{"formula": "monoclinic C₃₈H₂₂", "sg": "P2₁/c, monoclinic", "xc": "HSE06+D3", "volume of the conventional unit cell [Å³]": 1264, "number of atoms in the cell": 120}
{"formula": "trigonal LaMnSbO₆", "sg": "P312, trigonal", "xc": "MACE-MPA-0 (machine-learned potential)", "cell volume V [Å³]": 121.3, "number of atoms in the cell": 9, "volume per atom [Å³]": 13.48}
{"formula": "monoclinic Pb₂SnF₈", "sg": "C2/m, monoclinic", "xc": "r²SCAN", "conventional cell volume [Å³]": 366.7, "number of formula units Z": 2}
{"formula": "monoclinic NaRuO(AsO₄)", "sg": "C2/c, monoclinic", "xc": "r²SCAN", "volume of the unit cell (Z = 4) [Å³]": 382.4, "volume per atom [Å³]": 11.95}